Task: estimate the r²SCAN result for Co5ZnAl4 [P4/mmm].
Answer: Drude plasma frequency 3.23 eV, rms electron group velocity at E_F 4.15 ×10⁵ m/s, interconnect figure of merit ρλ 21.2 ×10⁻¹⁶ Ω m², minimum unscreened plasma frequency 2.64 eV, ω_p,max 3.49 eV and resistivity × MFP along the best axis 18.2 ×10⁻¹⁶ Ω m²

Task: estimate the r²SCAN result for CaScZn10 [Pmmm].
Answer: L* (CIELAB colour) 79, redness (a*) 1, b* coordinate in CIELAB colour space -3 and metric chroma C*_ab 3

Task: estimate the r²SCAN result for Ta3Nb4W [P4/mmm].
Answer: average interband contribution to Im(ε) in the 800–2500 nm range 11

Task: estimate the HSE result for V_N in β-NaFeO2-type MgSiN2 (Wyckoff site 4a, x = 0.11, y = 0.16, z = 0.42).
Answer: triple donor level (3+/2+) above E_v 0.64 eV, triple donor level (3+/2+) below E_c 4.89 eV, double donor level (2+/+) above E_v 0.82 eV, double donor level (2+/+) below E_c 4.71 eV, donor level (+/0) above E_v 3.65 eV and donor ionization energy (+/0) 1.88 eV

Q: What does HSE give for Na4Ag4GaAl7O16 [P3m1]?
A: The magnetic moment is 0.00 μ_B/atom.

Experimentally, P4S5 (P21) has a density of 2.15 g/cm³.
Task: estimate the r²SCAN+rVV10 result for alpha-P4S5.
Answer: density ρ 2.20 g/cc, signed distance to the hull of all other phases (positive above) 8 meV/atom and cohesion energy 3.48 eV atom⁻¹

Task: estimate the r²SCAN result for the (110) surface plane of Y2Ir3Si5 [Ibam] (top layer Y, then 2 Si).
Answer: E_vac − E_F 3.72 eV

Q: What does MVS give for Mg2Ti2Ir2InAl [P-4m2] (+1% (001) biaxial strain, out-of-plane dimension fixed)?
A: The lowest photon energy hν with α ≥ 10 μm⁻¹ is 1.593 eV, the reflectance R at λ = 589 nm is 58.31 %, the index of refraction at 589 nm is 5.715, the k at 589 nm is 3.121, the index of refraction at 193 nm is 1.521 and the k at 193 nm is 2.139.

Task: estimate the r²SCAN result for Cu5Al3 [Cmmm] (remark: metallic, and in good metals electrons carry most of the heat).
Answer: B/G 2.73, longitudinal sound velocity 5.68 km s⁻¹, shear-wave speed c_s 2.82 km s⁻¹, mean sound speed 3.16 km s⁻¹, Debye temperature T_D 406 K and lower limit of lattice thermal conductivity 1.2 W/m-K

Task: estimate the HSE result for O_N in Cr3PdN [Pm-3m] (dopant: O, 12.5%) (remark: not the ground state; doubtful).
Answer: average DOS within approximately ±0.4 eV of the Fermi level 0.644 states/eV per atom

Task: estimate the spin-polarised G0W0@HSE06 result for MgCoF6 [R-3] (start: HSE06).
Answer: E(lowest unoccupied d) − E_CBM (G₀W₀/HSE06) 0.00 eV

In experiments on SnS2 (P-3m1), the formation enthalpy is -154 kJ/mol (298 K).
Q: What does DFT-LDA give for 1T-SnS2?
A: The enthalpy of formation is -0.50 eV atom⁻¹.

Q: What does r²SCAN give for Rh6ZnIn5 [Cmmm]?
A: The absorption cross section per particle volume (C_abs/V) for a small sphere immersed in water, 400 to 700 nm is 18 μm²/μm³ and the absorption cross section per particle volume (C_abs/V) for a small sphere immersed in water, 700 to 1350 nm is 6.5 μm²/μm³.

Task: estimate the r²SCAN+rVV10 result for cubic antiperovskite Ca3PN(110)/cubic CdTe(110).
Answer: ideal work of separation 1.10 J m⁻², minimum distance across the interface d_min 2.23 Å and interfacial dipole -2.17 eV

Task: estimate the r²SCAN result for ScVCo2Sb2 [Pmn21].
Answer: u_rms(Sc) along a at 298 K 0.068 Å, b-axis RMS displacement of Sc at 298 K 0.071 Å, root mean square atomic displacement (Sc, ∥ c, 298 K) 0.067 Å, u_rms(V) along a at 298 K 0.070 Å, b-axis RMS displacement of V at 298 K 0.064 Å and root mean square atomic displacement (V, ∥ c, 298 K) 0.067 Å

Task: estimate the r²SCAN+rVV10 result for LaSbTe [Pnma].
Answer: shortest Sb–Sb distance 2.95 Å and La–Te nearest-neighbor distance 3.24 Å

Task: estimate the r²SCAN result for Sc2AuZn3 [Fmmm].
Answer: width of the energy range where the principal components of Re ε differ in sign 0.00 eV and average interband contribution to Im(ε) in the 800–2500 nm range 32

Q: What does rVV10 give for Hf2TaNbS8 [P3m1]?
A: The B_0 is 43 GPa.

Task: estimate the r²SCAN result for Zr4TaN4 [I4/m].
Answer: magnetic moment 0.00 μ_B/atom

Q: What does r²SCAN+rVV10 give for Cs2RbTaTe4 [I-42m]?
A: The Cs-site V_zz is -10.4 ×10²¹ V/m², the cesium electric field gradient (EFG) asymmetry parameter is 0.25, the magnitude of the Cs quadrupole coupling constant is 0.864 MHz, the highest pure quadrupole resonance frequency of cesium is 0.184 MHz, the Rb-site V_zz is -5.77 ×10²¹ V/m² and the rubidium electric field gradient (EFG) asymmetry parameter is 0.00.

Task: estimate the r²SCAN+rVV10 result for CsCl-type ErMg(110)/fcc Cu(110), fit 4.
Answer: ideal work of separation 2.84 J m⁻², minimum distance across the interface d_min 2.51 Å and contact potential difference -0.752 eV

Task: estimate the DFT-LDA result for RbYO2 [R-3m] (applied [11-20]–[1-100] shear of +3.38%).
Answer: m_e* 0.55 m_e

Task: estimate the r²SCAN+rVV10 result for HfS2 [P6_3/mmc].
Answer: vacuum level difference across the freestanding monolayer 0.00 eV

Q: What does r²SCAN give for PdPtCu [I4mm]?
A: The Bader volume averaged over Pd sites is 14.8 Å3, the Bader volume averaged over Pt sites is 16.6 Å3 and the Bader volume averaged over Cu sites is 10.5 Å3.